DFT results

According to r²SCAN+rVV10, the (11-20) facet of Pd2RhCa3Sr3 (space group P-62m) has an E_surf of 0.66 J/m^2.
According to DFT-r2SCAN, the (111) facet of ZnHfGe2 (space group P4/nmm) has an E_surf of 1.12 J/m^2.
At the DFT-r2SCAN level, the (01-3) surface of Hg4In3 (space group P-1) shows an E_surf of 0.29 J/m^2.
According to SevenNet-l3i5 (machine-learned potential), the (101) surface of Ta4CoSi (space group P4/mcc) (5.8 Å film) has an E_surf of 2.16 J/m^2.
According to DFT-r2SCAN, the (210) facet of elpasolite CrKCs2F6 has an E_surf of 0.47 J/m^2.
According to DFT-r2SCAN, the (110) facet of Al6Tl4K4Si6O24ClF (space group P23) (remark: may be polar) has an E_surf of 1.01 J/m^2.
According to DFT-r2SCAN, the (102) facet of Pd4YSi2 (space group Pnma) has an E_surf of 1.32 J/m^2.
At the r²SCAN+rVV10 level, the (40-1) facet of TaTiN3 (space group C2/m) shows an E_surf of 1.17 J/m^2.
According to DFT-r2SCAN, the (110) surface of half-Heusler ZrPdPb (space group F-43m) has an E_surf of 1.60 J/m^2.
At the DFT-r2SCAN level, the (100) facet of InCuAg3 (space group Pnma) (3.5 Å thick film) shows an E_surf of 1.04 J/m^2.
At the DFT-r2SCAN level, the (001) surface of BePt4S5 (space group I-4m2) shows an E_surf of 0.91 J/m^2.
At the DFT-r2SCAN level, the (010) facet of GaLiSe2 (space group Pna2_1) shows an E_surf of 0.41 J/m^2.
According to DFT-r2SCAN, the (100) facet of FeMnS3 (space group P2_1/m) (11.1 Å thick film) (remark: doubtful: the cell isn't fully relaxed) has an E_surf of 0.58 J/m^2.
At the DFT-r2SCAN level, the (331) surface of Ca6Sn2NF (space group Fm-3m) (remark: may be polar) shows an E_surf of 0.90 J/m^2.
According to DFT-HSE06, the (010) facet of MoCuO4-III (4.8 Å thick film) (remark: not the ground state) has an E_surf of 0.19 J/m^2.
According to r²SCAN+rVV10, the (102) surface of MgGeSb2 (space group I-42d) has an E_surf of 0.64 J/m^2.